a Pca2$_1$ HfO$_2$ (100)/Fm-3m TaC (100) junction was studied in r2SCAN+rVV10 (remark: an idealized interface; this method failed its lab check), where its relaxed-ion inverse interface capacitance equals 0.3 m²/F and its relaxed-ion EOT penalty equals 0.1 Å. Within r2SCAN+rVV10, a Pmc2$_1$ AlGaN$_2$ (010)/I4/mmm WSi$_2$ (001) junction (remark: an idealized interface; this method failed its lab check) is found to have a relaxed-ion inverse interface capacitance of 0.4 m²/F and a relaxed-ion EOT penalty of 0.1 Å.